Simulation summary

Compound & Symmetry & Method & Calculated band gap by G0W0, before the exciton [eV] \\
\hline
AlFNaO4V & C2/c, No. 15 & G0W0@r²SCAN, before the exciton & 5.97 \\